Computed values

GGA-PBEsol run on Al₂BaS₂Se₂ [Cccm, no. 66] finished: cell volume = 741.7 Å³, number of formula units Z = 4
r²SCAN run on GeSiTi [Cmcm, no. 63] finished: cell volume (12 atoms) = 182.2 Å³
HSE run on Cr3Ge [Pm-3n] finished: cell volume = 92.12 Å³, number of atoms in the cell = 8
HSE03 run on Ge₂Ru [C2/m, no. 12] finished: cell volume = 184.2 Å³, number of atoms in the cell = 12, volume per atom = 15.35 Å³
GGA-PBEsol run on rock salt silver chloride [Fm-3m, no. 225] finished: cell volume = 161.9 Å³, number of formula units Z = 4
r²SCAN run on Pd₂PtTe₂ [Ibam, no. 72] finished: cell volume (20 atoms) = 401.4 Å³
r²SCAN run on Ge₂PbRh₃ [P2₁/c, no. 14] finished: cell volume (48 atoms) = 806.9 Å³
r²SCAN run on half-Heusler NbRuSb [F-43m] finished: cell volume = 233.9 Å³, number of atoms in the cell = 12